DFT results

## ZrMo2O8 (P-3m1)
optB88-vdW results
remark: doubtful: it relaxed to a cell whose proportions differ from the given one's by over 8%
calculated Eg: 2.9 eV

## orthorhombic AuY2Ge (No. 38)
GGA-PBEsol results
calculated Eg: 0.0 eV

## orthorhombic Pb2Ge3SeTe4 (No. 44)
evGW0@r2SCAN results
calculated Eg: 0.6 eV

## monoclinic ordered Zr0.5Ti0.5O2Br2 (No. 5)
PBEsol+DMFT results
calculated Eg: 2.1 eV